{"formula": "Li6MnFe3(PO4)6", "sg": "P1", "xc": "r2SCAN+U", "volume [Å³ per atom]": 11}